NiAs-type TiTe / r2SCAN / conventional cell volume (Z = 2) 85.40 Å³
La-Pd-Bi compound LaPd$_{4}$Bi$_{4}$ (space group No. 87) / r²SCAN+rVV10 / conventional cell volume 448.0 Å³ / number of formula units Z 2